{"compound": "PtCd3", "space_group": "P4/mmm", "method": "DFT-PBEsol", "remark": "doubtful: two programs disagree under PBEsol", "mode-averaged Grüneisen parameter at T = 300 K": 2.485}